* ZnSn2Cl6 in R3: r²SCAN+rVV10 unit cell volume (hexagonal axes, 27 atoms) 707.7 Å³, volume per atom 26.21 Å³